Calculated properties

compound  symmetry  system  functional  calculated smallest direct gap [eV]
Sn2Ge2SeTe3  Cm  -  WC  0.369
C10F8  P21/c  -  HSE06+D3  4.078
YHSe2  P21/m, no. 11  freestanding sheet, 2 layers  HSE06+D3  3.031
InGaAlAs3  Imm2  on the lattice of InGaAlP3  DD-r2SCANH  2.083